Calculated properties

We ran DFT (r2SCAN) on monoclinic Bi2MgHfO6 (P2_1/c) and found that its total magnetic moment is 0.00 μB/formula unit.
We ran DFT (r2SCAN) on monoclinic K3LaF7 (Cm) and found that its total magnetic moment per formula unit is 1.00 μ_B.